Ag$_2$TeS (space group #8) by r²SCAN + spin-orbit coupling → r2SCAN+SOC band gap 0.07 eV
Ca$_2$SBr$_2$ (space group #166) by r²SCAN + spin-orbit coupling → r2SCAN+SOC band gap 3.83 eV